First-principles data

## tetragonal HgCd<sub>3</sub>Te<sub>4</sub> (space group P-4m2)
DFT-r2SCAN results
Frohlich parameter (hole): 0.73
Fröhlich α for electrons: 0.28

## triclinic Ga<sub>3</sub>AlO<sub>6</sub> (space group P-1)
DFT-r2SCAN results
Frohlich parameter (hole): 5.3
Fröhlich α for electrons: 1.4